Computed values

compound & space group & functional & result \\
\hline
Pb₇Br₂Cl₁₂ & P-6 & r2SCAN+rVV10 & unit-cell volume 557.1 Å³; number of formula units Z 1; volume per atom 26.53 Å³ \\
Ag₂Ti₂VO₆(PO₄) & Pna2₁ & r2SCAN+rVV10 & unit-cell volume 839.0 Å³; number of atoms in the cell 64; volume per atom 13.11 Å³ \\
beta-TaNO & P21/c & DFT (PBEsol) & unit-cell volume 126.8 Å³; number of atoms in the cell 12 \\
LaFCl₂ & P6₃/mmc & r2SCAN+D3(BJ) & unit-cell volume 192.7 Å³; number of formula units Z 2 \\
TiPt4Al & Cmmm & DFT (PBEsol) & unit-cell volume 177.6 Å³; number of formula units Z 2; volume per atom 14.80 Å³ \\
Cd3BeSe4 & R3m & BEEF-vdW & unit-cell volume (hexagonal axes) 651.2 Å³; number of atoms in the cell 24 \\
Sc₆As₅Se & C2/m & MACE-MPA-0 (machine-learned potential) & unit-cell volume 495.2 Å³; number of formula units Z 2 \\
Zn₅BeCl₄ & I-4 & r2SCAN meta-GGA & unit-cell volume 409.4 Å³; number of atoms in the cell 20; volume per atom 20.47 Å³ \\
Ba₂Se₃ & I4₁md & DFT (PBEsol) & unit-cell volume (20 atoms) 612.6 Å³; volume per atom 30.63 Å³ \\
BaPt₅ & P6/mmm & r2SCAN meta-GGA & unit-cell volume 116.2 Å³; number of atoms in the cell 6; volume per atom 19.37 Å³ \\
TiTaSi & P4/nmm & HSE06 hybrid DFT & unit-cell volume 98.47 Å³; number of atoms in the cell 6; volume per atom 16.41 Å³ \\
Na₅Si(PO₄)₃ & R-3 & DFT (PBEsol) & unit-cell volume (hexagonal axes) 1462 Å³; number of atoms in the cell 126 \\
alpha-Ga2O3 & R-3c & PET-OMAD-S (machine-learned potential) & unit-cell volume (hexagonal axes) 291.7 Å³; number of atoms in the cell 30; volume per atom 9.725 Å³ \\
YScNi10 & Pmmm & r2SCAN meta-GGA & unit-cell volume (12 atoms) 154.4 Å³ \\
Ba2RhCuN & P4/mmm & r2SCAN+rVV10 & unit-cell volume (5 atoms) 120.9 Å³; volume per atom 24.17 Å³ \\
GaAl₂As₂Sb & Imm2 & MACE-MPA-0+D3(BJ) (machine-learned potential) & unit-cell volume (12 atoms) 293.6 Å³ \\